Calculated properties

crystal  space group  method  unit cell volume [Å³]  number of formula units Z
Cr3Si-type GeV3  -  revTPSS  105.2  2
C7H12ClCuN5O6  P-1  r2SCAN+rVV10  600.3  2